{"compound": "CdZrCu4", "space_group": "F-43m", "method": "MS-PBEl", "conventional cell volume [Å³]": 342.4, "number of atoms in the cell": 24}
{"compound": "Mg2Zn3STe4", "space_group": "Cm, No. 8", "method": "PET-MAD-S 1.6 (machine-learned potential)", "volume of the conventional unit cell [Å³]": 565.7, "number of formula units Z": 2}
{"compound": "Y6AgSi2S14", "space_group": "P1, No. 1", "method": "DFT-r2SCAN", "unit-cell volume (Z = 1) [Å³]": 480.2}
{"compound": "2H-GaAgO2", "method": "PET-OMat-S (machine-learned potential)", "unit-cell volume [Å³]": 100.1, "number of atoms in the cell": 8}